{"formula": "Mn3Co4Al", "sg": "I4/mmm", "case": "j: 0.2, double counting: fixed, bands: r2scan, kelvin: 600", "xc": "r2SCAN+DMFT at 600 K with J = 0.2 eV and a fixed double counting", "remark": "with mostly assumed scattering", "paramagnet's electronic thermal conductivity at 600 K by DMFT [W/(m K)]": 23.8}
{"formula": "ErNiSb2", "sg": "P4/nmm", "xc": "r2SCAN+DMFT at 600 K with a fixed double counting", "remark": "with mostly assumed scattering", "paramagnet's electronic thermal conductivity at 600 K by DMFT [W/(m K)]": 45.3}